First-principles data

Formula & Symmetry & Theory & Remark & net spin moment [Bohr magnetons per atom] & experiment \\
\hline
YAP (YAlO$_{3}$) & - & DFT (r2SCAN) & - & 0.00 & - \\
triclinic C$_{6}$H$_{3}$N$_{2}$Cl & P1 & r²SCAN+D4 & - & 0.00 & - \\
monoclinic CaCrF$_{5}$ & C2/c & r²SCAN+U & - & 0.00 & - \\
hexagonal KMo$_{3}$HTe$_{3}$ & P6$_{3}$/m & r²SCAN+rVV10 & - & 0.00 & - \\
trigonal LuAlTeO$_{6}$ & P312 & hybrid DFT (HSE06) & - & 0.00 & - \\
tetragonal NbMo$_{2}$ & I4/mmm & DFT-PBEsol & - & 0.00 & - \\
tetragonal SrLuAu$_{4}$ & P4/mmm & DFT (r2SCAN) & - & 0.00 & - \\
tetragonal Li$_{2}$Pd & I4/mcm & DFT (r2SCAN) & - & 0.00 & - \\
CsFeCrF7 & P21 & r²SCAN+U & the magnetic order is undecided & 0.20 & - \\
monoclinic RbInCrSe$_{3}$ & C2/m & r²SCAN+rVV10 & - & 0.00 & - \\
rhombohedral CoBe$_{3}$Zn$_{2}$ & R-3m & DFT (r2SCAN) & - & 0.00 & - \\
monoclinic YMnO$_{3}$ & P2$_{1}$/m & DFT (r2SCAN) & - & 0.00 & YMnO3 (hexagonal, P63cm): saturation moment per atom = 0.04 μB (in a saturating field, average per Mn over oxygen-deficient strained film on Al2O3 with coexisting ferromagnetic and antiferromagnetic regions, SQUID magnetometry) \\
RbLaRu2O6 & R32 & DFT (r2SCAN) & - & 0.40 & - \\
trigonal Mg$_{2}$Al$_{2}$PbC$_{2}$ & P-3m1 & r²SCAN+rVV10 & - & 0.00 & - \\
tetragonal ThFe$_{2}$Zn$_{2}$ & I4/mmm & DFT (r2SCAN) & - & 0.00 & - \\
tetragonal Li$_{2}$ScAlO$_{4}$ & I-4m2 & DFT (r2SCAN) & - & 0.00 & - \\
tetragonal ordered LiI$_{0.5}$Cl$_{0.5}$ & P-4m2 & DFT (r2SCAN) & - & 0.00 & - \\
KCuCdTe2 & I-4m2 & r²SCAN+rVV10 & - & 0.00 & - \\
orthorhombic KPO$_{3}$ & Pnma & DFT-PBE & - & 0.00 & - \\
orthorhombic LaTa$_{3}$O$_{6}$ & Immm & DFT (r2SCAN) & - & 0.00 & - \\
rhombohedral La$_{4}$O$_{5}$Cl$_{2}$ & R-3m & r²SCAN+D4 & - & 0.00 & - \\
triclinic Mg(H$_{5}$O$_{2}$)F$_{3}$·4H$_{2}$O & P-1 & r²SCAN+D3 & - & 0.00 & - \\
rhombohedral TlBa$_{2}$NbO$_{6}$ & R-3 & hybrid DFT (HSE06) & - & 0.00 & - \\
tetragonal Pd$_{5}$CdAs & P4/mmm & r²SCAN+rVV10 & - & 0.00 & - \\
monoclinic PdBr$_{2}$ & C2/m & r²SCAN+rVV10 & - & 0.00 & - \\
trigonal Cd$_{3}$Si$_{8}$C$_{8}$ & P3m1 & DFT (r2SCAN) & - & 0.00 & - \\
tetragonal K$_{3}$MgF$_{5}$ & P4/mmm & DFT (r2SCAN) & - & 0.00 & - \\
hexagonal BaHfTe$_{3}$ & P6$_{3}$/mmc & HSEsol & - & 0.00 & - \\
orthorhombic BePO$_{2}$F$_{3}$ & Ima2 & DFT (r2SCAN) & - & 0.00 & - \\
CdI2-type NiO$_{2}$ & - & r²SCAN+rVV10 & - & 0.00 & - \\
orthorhombic Mg$_{2}$PBr & Pna2$_{1}$ & r²SCAN+rVV10 & - & 0.00 & - \\
cubic K$_{2}$MgNbF$_{6}$ & Fm-3m & DFT (r2SCAN) & the magnetic order is undecided & 0.00 & - \\